With r²SCAN+rVV10, we obtain for orthorhombic BaNaAs2 (Pnma, #62) an absorption cross section per particle volume (C_abs/V) for a small sphere immersed in water, 400 to 700 nm of 10 μm²/μm³ and an absorption cross section per particle volume (C_abs/V) for a small sphere immersed in water, 700 to 1350 nm of 5.9 μm²/μm³.
Calculations on monoclinic Ga2Ag4Sc3 (C2/m, #12) with r2SCAN yield an absorption cross section per particle volume (C_abs/V) for a small sphere immersed in water, 400 to 700 nm of 23 μm²/μm³ and an absorption cross section per particle volume (C_abs/V) for a small sphere immersed in water, 700 to 1350 nm of 6.3 μm²/μm³.
Calculations on LaMgAl4 (P6/mmm) with r2SCAN yield an absorption cross section per particle volume (C_abs/V) for a small sphere immersed in water, 400 to 700 nm of 12 μm²/μm³ and an absorption cross section per particle volume (C_abs/V) for a small sphere immersed in water, 700 to 1350 nm of 3.5 μm²/μm³.
Calculations on orthorhombic Sn6Nb6La (Immm, #71) with r2SCAN yield an absorption cross section per particle volume (C_abs/V) for a small sphere immersed in water, 400 to 700 nm of 13 μm²/μm³ and an absorption cross section per particle volume (C_abs/V) for a small sphere immersed in water, 700 to 1350 nm of 4.8 μm²/μm³.
With r2SCAN, we obtain for tetragonal Ag3Ti (P4/nmm, #129) an absorption cross section per particle volume (C_abs/V) for a small sphere immersed in water, 400 to 700 nm of 22 μm²/μm³ and an absorption cross section per particle volume (C_abs/V) for a small sphere immersed in water, 700 to 1350 nm of 3.9 μm²/μm³.
Calculations on tetragonal AlFeV2 (I4/mmm, #139) with r2SCAN yield an absorption cross section per particle volume (C_abs/V) for a small sphere immersed in water, 400 to 700 nm of 11 μm²/μm³ and an absorption cross section per particle volume (C_abs/V) for a small sphere immersed in water, 700 to 1350 nm of 4.0 μm²/μm³.
With r2SCAN, we obtain for tetragonal InPd4La2Ge3 (P-4m2, #115) an absorption cross section per particle volume (C_abs/V) for a small sphere immersed in water, 400 to 700 nm of 24 μm²/μm³ and an absorption cross section per particle volume (C_abs/V) for a small sphere immersed in water, 700 to 1350 nm of 7.1 μm²/μm³.
With r2SCAN, we obtain for tetragonal Ni2Co3 (P4/mmm, #123) an absorption cross section per particle volume (C_abs/V) for a small sphere immersed in water, 400 to 700 nm of 13 μm²/μm³ and an absorption cross section per particle volume (C_abs/V) for a small sphere immersed in water, 700 to 1350 nm of 3.8 μm²/μm³.
With r²SCAN+rVV10, we obtain for hexagonal Ca3Tl5Cl12 (P-62m, #189) an absorption cross section per particle volume (C_abs/V) for a small sphere immersed in water, 400 to 700 nm of 2.1 μm²/μm³ and an absorption cross section per particle volume (C_abs/V) for a small sphere immersed in water, 700 to 1350 nm of 2.0 μm²/μm³.
With r2SCAN, we obtain for V3RuIr2 (P4/mmm) an absorption cross section per particle volume (C_abs/V) for a small sphere immersed in water, 400 to 700 nm of 7.5 μm²/μm³ and an absorption cross section per particle volume (C_abs/V) for a small sphere immersed in water, 700 to 1350 nm of 3.6 μm²/μm³.
With r²SCAN+rVV10, we obtain for tetragonal Ba4Sb2N (I4/mmm, #139) an absorption cross section per particle volume (C_abs/V) for a small sphere immersed in water, 400 to 700 nm of 11 μm²/μm³ and an absorption cross section per particle volume (C_abs/V) for a small sphere immersed in water, 700 to 1350 nm of 7.5 μm²/μm³.
Calculations on cubic PdZr3 (Pm-3n, #223) with r2SCAN yield an absorption cross section per particle volume (C_abs/V) for a small sphere immersed in water, 400 to 700 nm of 17 μm²/μm³ and an absorption cross section per particle volume (C_abs/V) for a small sphere immersed in water, 700 to 1350 nm of 3.4 μm²/μm³.